1. CaAl4O7 in C2/c: r²SCAN unit-cell volume (Z = 4) 596.2 Å³